DFT results

Cd6Sn5As12 (I-43m) was studied in HSE, where its calculated energy gap equals 0.71 eV.
Within r²SCAN, layered antiperovskite Li7O2Br3 (No. 139) is found to have a Bader volume averaged over Li sites of 3.4 Å^3, a Bader volume averaged over O sites of 18.5 Å^3 and a Bader volume averaged over Br sites of 35.4 Å^3.
InVO(PO4) (No. 2) was studied in r²SCAN+U, where its E_form equals -2.38 eV/atom.
Sr2TaN3 (C2/c) was studied in r²SCAN, where its Ta–N nearest-neighbor distance equals 1.90 angstrom and its Sr–N nearest-neighbor distance equals 2.59 angstrom.
Within HSE06 + SOC, hole carriers in C14H16N14Zn (No. 12) (remark: The holes are so heavy that they may hop rather than move in bands, which the calculation assumes) is found to have a Seebeck coefficient (1e+18 cm⁻³ doping, 900 K) of 785 μV/K, a Seebeck coefficient (1e+19 cm⁻³ doping, 900 K) of 587 μV/K, a Seebeck coefficient (1e+20 cm⁻³ doping, 900 K) of 388 μV/K and a Seebeck coefficient (1e+21 cm⁻³ doping, 900 K) of 186 μV/K.
Within PET-OMat-S (machine-learned potential), CaHfN2 (No. 129) is found to have an E_form of -1.49 eV/atom.
W3Cu2 (No. 139) was studied in HSE, where its density of states N(E) averaged over approximately E_F ± 0.2 eV equals 0.554 states/eV per atom, its G_Hill equals 83.50 GPa, its modulus of elasticity (Hill average) equals 224.4 GPa, its elastic stiffness coefficient c11 equals 314.5 GPa, its elastic stiffness coefficient c12 equals 216.2 GPa and its elastic stiffness coefficient c13 equals 192.2 GPa.
Within GW (G₀W₀@PBEsol), a (001) slab of CsBH4 (thickness: approx. 14 Å, indexing: ordered cell, substitution: Cl for outermost H) is found to have a calculated min. direct gap of 3.998 eV.
Within HSE, Ag2TiS3 (No. 143) is found to have a calculated energy gap of 1.55 eV.
Within HSE, the (Al_Si + Al_Si) complex in Si2N2O (No. 36) is found to have a trap level E_t − E_v (+/0) of 0.01 eV, a trap depth E_c − E_t (+/0) of 6.59 eV, a trap level E_t − E_v (0/-) of 0.73 eV, a trap depth E_c − E_t (0/-) of 5.88 eV, a trap level E_t − E_v (-/2-) of 2.02 eV and a trap depth E_c − E_t (-/2-) of 4.59 eV.
MoReS4 (No. 187) was studied in DFT-LDA, where its volume equals 16.6 Å^3/atom.
Within HSE06+BSE, MgGa2O4 (R3m) is found to have an index of refraction n at a wavelength of 589 nm accounting for electron-hole attraction of 1.938. Measurements on MgGa2O4 (spinel, Fd-3m) find a refractive index of 1.88 (single crystal, at 600 nm, ellipsometry).